r2SCAN run on CdHg2Te5Zn2 (R3m, no. 160) finished: unit-cell volume (hexagonal axes) = 978.8 Å³, number of formula units Z = 3
r2SCAN run on FMnPSr (P4/nmm, no. 129) finished: unit-cell volume = 146.2 Å³, number of formula units Z = 2